Q: What does Boltzmann equation in PET-OMat, on a structure that the potential relaxed and DFT didn't give for Ag2FeSnS4 (I-42m) (temperature: 300)?
A: The relative coherence contribution to the lattice thermal conductivity at room temperature (BTE, machine-learned potential) is 8.23 %, the 4ph share of the total scattering rate of heat-carrying phonons at room temperature (phonon BTE with an ML potential) is 28.9 %, the phonon mean-free-path at a normalised accumulated thermal conductivity of 0.5 at room temperature (Peierls–Boltzmann equation, ML interatomic potential) is 39.5 nm, the aa component of the lattice thermal conductivity tensor at room temperature (phonon Boltzmann equation, ML interatomic potential) is 1.67 W/m·K, the lattice contribution to the thermal conductivity along b at room temperature (Boltzmann transport, ML interatomic potential) is 1.67 W/m·K and the MLIP-based BTE lattice thermal conductivity along c at room temperature is 1.27 W/m·K.

Q: What does Boltzmann equation in PET-OMat, on a structure that the potential relaxed and DFT didn't give for rhombohedral NiPtO₃ (R3̄, No. 148) (temperature: 300, grain: 50)?
A: The relative coherence contribution to the lattice thermal conductivity at room temperature (BTE, machine-learned potential) is 0.88 %, the 4ph share of the total scattering rate of heat-carrying phonons at room temperature (phonon BTE with an ML potential) is 5.7 %, the phonon mean-free-path at a normalised accumulated thermal conductivity of 0.5 at room temperature (Peierls–Boltzmann equation, ML interatomic potential) is 98.6 nm, the aa component of the lattice thermal conductivity tensor at room temperature (phonon Boltzmann equation, ML interatomic potential) is 23.79 W/m·K, the lattice contribution to the thermal conductivity along b at room temperature (Boltzmann transport, ML interatomic potential) is 23.79 W/m·K and the MLIP-based BTE lattice thermal conductivity along c at room temperature is 14.07 W/m·K.